DFT results

## LiPtCrO4 (space group P4122), double counting: following, bands: r2scan, kelvin: 600, wavelength: 633
r2SCAN+DMFT at 600 K with no U on the anions, paramagnetic, at long wavelengths results
n(ω→0) from DMFT: 2.39